First-principles data

crystal  space group  method  result
Cd2Be4S5Se  No. 160  r2SCAN+D3(BJ)  volume of the unit cell (hexagonal axes, 36 atoms) 644.6 Å³; volume per atom 17.91 Å³
Na2BaO  No. 139  r2SCAN  unit cell volume 1159 Å³; number of formula units Z 10
KLiBe2P2  P-3m1  mBEEF  cell volume (6 atoms) 101.9 Å³
NiFe2  No. 164  PBEsol  unit-cell volume (3 atoms) 32.93 Å³
Li3NbTe3S  No. 160  PBE  volume of the conventional unit cell (hexagonal axes, 24 atoms) 829.3 Å³; volume per atom 34.55 Å³
YMgPd2  No. 225  r2SCAN  unit cell volume (16 atoms) 303.0 Å³; volume per atom 18.94 Å³
BaAs2S4  P21/c  r2SCAN+rVV10  unit cell volume (56 atoms) 1390 Å³
NiAl3  No. 44  PBE  cell volume V (Z = 2) 117.4 Å³; volume per atom 14.67 Å³